Simulation summary

When triclinic Ni4Co2U3 (space group P-1) is calculated with DFT (r2SCAN), the mean energy of a set of vacancies is 1.11 eV.
When tetragonal InLa4Sb2 (space group I-42d) is calculated with r2SCAN+rVV10, the mean energy of a set of vacancies is 1.73 eV.
When hexagonal Ag2Ba (space group P6/mmm) is calculated with DFT (r2SCAN), the mean energy of a set of vacancies is 1.06 eV.
When orthorhombic Al3Ru2Ni (space group Pmma) is calculated with DFT (r2SCAN), the mean energy of a set of vacancies is 2.10 eV.
We ran r2SCAN+rVV10 on monoclinic ZnNi3ZrMgSb3 (space group Cm) and found that its mean energy of a set of vacancies is 1.60 eV.
When orthorhombic In4Au2Eu (space group Pnma) is calculated with DFT (r2SCAN), the mean energy of a set of vacancies is 0.83 eV.
When monoclinic Bi5In4LaBa3K (space group Pc) is calculated with r2SCAN+rVV10, the mean energy of a set of vacancies is 0.49 eV.